DFT results

We ran HSE06 hybrid DFT on (NO2)RuF6 (space group Cmmm) and found that its calculated minimum vertical gap between the valence and conduction bands is 3.85 eV.
When CsAgBr2 (space group P4/nmm) is calculated with r2SCAN+rVV10, the ΔE_f is -1.25 eV atom⁻¹.
When Ba3TiSn2O9 (space group P-3m1) is calculated with r2SCAN meta-GGA, the calculated minimum vertical gap between the valence and conduction bands is 3.55 eV and the calculated band gap including spin-orbit coupling is 3.30 eV.
We ran r2SCAN meta-GGA on Ba2PtCuAl4 (space group Amm2) and found that its stiffness matrix element C44 is 20.8 GPa, its stiffness matrix element C55 is 24.0 GPa and its stiffness matrix element C66 is 55.4 GPa.